Calculated properties

[r2SCAN with HSE06 band edges] cubic Bi12SnO20 (I23), N replacing O, Wyck. 8c, x/a = 0.39, y/b = 0.39, z/c = 0.39 (remark: further charges may be stable): number of unpaired electrons in the +3 charge state = 2, number of unpaired electrons in the -1 charge state = 0.00